| Crystal | Symmetry | Functional | Energy above the hull (EAH) [meV/atom] | Cohesive energy (E_coh) [eV per atom] | Density of states at the Fermi level [per eV per atom] | Unrenormalized Sommerfeld coefficient γ0 [mJ/(mol K²)] | Crystallographic density Dx [g/cm³] | Formation energy per atom including spin-orbit coupling [eV per atom] |
|---|---|---|---|---|---|---|---|---|
| SrAu2In2 | P4/nmm | r²SCAN | 25 | 3.30 | 0.43 | 5.05 | 9.44 | -0.628 |